BaSr3Be4Si4 (P-3m1) by r²SCAN => net moment 0.00 μB/formula unit
Zn4MnS5 (P3m1) by r²SCAN => net moment per formula unit 0.00 μB
FeCoSi (Pnma) by r²SCAN => M_tot per f.u. 3.23 μ_B
BaPtNpO6 (P312) by r²SCAN => total magnetic moment 1.00 μB per formula unit
monoclinic KYbW2O8 by LAK => net magnetic moment 1.00 μB/formula unit
TaCrPt6 (P4/mmm) by r²SCAN => magnetic moment 3.69 μB/formula unit
Cu2CrAlO4 (C2/m) by r²SCAN => magnetic moment 0.00 μB/formula unit
Mn3WO6 (R-3) by r2SCAN+U => magnetic moment 0.00 μB per formula unit